Q: What does r²SCAN with HSE06 band edges give for a carbon vacancy (V_C) in orthorhombic MgB12C2 (remark: further charges may be stable)?
A: The zero phonon line (hole capture at charge -1) is 1.65 eV, the relaxation energy (hole capture at charge -1) is 0.30 eV, the mean phonon energy (hole capture at charge -1) is 77 meV, the lower bound on the Huang Rhys factor (hole capture at charge -1) is 3.9, the classical barrier to nonradiative capture (hole capture at charge -1) is 1.52 eV and the emission peak if radiative (hole capture at charge -1) is 1.35 eV.

Task: estimate the r²SCAN+rVV10 result for C15H17NO2 (P-1).
Answer: nearest neighbours (H–O) 0.99 Å, nearest neighbours (C–H) 1.08 Å, nearest neighbours (C–O) 1.27 Å, nearest neighbours (C–N) 1.35 Å and nearest neighbours (C–C) 1.37 Å